crystal	method	remark	result
monoclinic TiO(001)/rhombohedral Ba2PCl(0001)	r2SCAN+rVV10 with HSE06 band edges	this method failed a lab check: a barrier's change between two metals on one substrate	Schottky barrier Φn 0.452 eV; Schottky barrier Φp 1.36 eV
bcc Nb(100)/rhombohedral CaPtF6(11-20)	r2SCAN+rVV10 with HSE06 band edges	this method failed a lab check: a barrier's change between two metals on one substrate	Schottky barrier Φn 1.56 eV; Schottky barrier Φp 3.08 eV
tetragonal Hf2Si(211)/InSe(0001) (P-6m2)	r2SCAN+rVV10 with HSE06 band edges	this method failed a lab check: a barrier's change between two metals on one substrate	Schottky barrier Φn 0.60 eV; Schottky barrier Φp 0.50 eV
InGaP2(001)/CaAl2 interface	r2SCAN with HSE06 band edges	this method failed its lab check	Schottky barrier Φn 0.36 eV; Schottky barrier Φp 1.37 eV
Pm-3m HoHg(100) on Pbca HfO2(010)	r2SCAN+rVV10 with HSE06 band edges	this method failed a lab check: a barrier's change between two metals on one substrate; 4f levels left out	Schottky barrier Φn 0.98 eV; Schottky barrier Φp 5.03 eV
c-BN(110)/Zr2Rh interface	r2SCAN with HSE06 band edges	this method failed its lab check	Schottky barrier Φn 3.19 eV; Schottky barrier Φp 2.59 eV
AlP(001)/Au2Bi interface	r2SCAN with HSE06 band edges	this method failed its lab check	Schottky barrier Φn 0.95 eV; Schottky barrier Φp 1.31 eV
Fm-3m InTe(111) on P-3m1 CaZn2P2(10-11)	r2SCAN+rVV10 with HSE06 band edges	this method failed a lab check: a barrier's change between two metals on one substrate	Schottky barrier Φn 1.32 eV; Schottky barrier Φp 0.18 eV
tetragonal Sn(101)/monoclinic ZrO2(110)	r2SCAN+rVV10 with HSE06 band edges	this method failed a lab check: a barrier's change between two metals on one substrate	Schottky barrier Φn 1.31 eV; Schottky barrier Φp 3.90 eV
NaCl-type ThGe(100)/cubic MgS(100)	r2SCAN+rVV10 with HSE06 band edges	this method failed a lab check: a barrier's change between two metals on one substrate	Schottky barrier Φn 1.22 eV; Schottky barrier Φp 2.61 eV
tetragonal SrGa4(101)/orthorhombic K2PtS2(011)	r2SCAN+rVV10 with HSE06 band edges	this method failed a lab check: a barrier's change between two metals on one substrate	Schottky barrier Φn 0.53 eV; Schottky barrier Φp 1.88 eV
film of amorphous MgO on In2AsP	r2SCAN with hybrid band edges	a learned potential made the glass; this method failed its lab check	conduction band offset (MgO relative to In2AsP) 2.542 eV; valence band offset (In2AsP relative to MgO) 2.375 eV
Ru(0001) on CaZrO3(001) (orthorhombic perovskite structure)	r2SCAN+rVV10 with HSE06 band edges	-	Schottky barrier Φn 1.90 eV
tetragonal ZrSiSe(001)/rhombohedral Ga2O3(01-12)	r2SCAN+rVV10 with HSE06 band edges	this method failed a lab check: a barrier's change between two metals on one substrate	Schottky barrier Φn 1.95 eV; Schottky barrier Φp 2.69 eV
CuPd(110)–Y2SiO5(001) interface	r2SCAN+rVV10 with HSE06 band edges	-	Schottky barrier Φn 3.82 eV
Ga2AsSb(110)/Ti interface	r2SCAN with HSE06 band edges	this method failed a lab check: a barrier's change between two contacts on one III–V crystal; this method failed a lab check: a barrier's change between two nitrides or other such compounds on Si or Ge	Schottky barrier Φn 0.0910 eV; Schottky barrier Φp 0.321 eV